VIr3 in Pm-3m
functional: MACE-MPA-0 (machine-learned potential)
cell volume (Z = 1): 56.61 Å³